Within r2SCAN+rVV10, harmonic, at constant volume, Sr(OH)Cl [P63mc] is found to have a harmonic vibrational heat capacity at 298 K calculated with r2SCAN of 77.2 J/(mol K).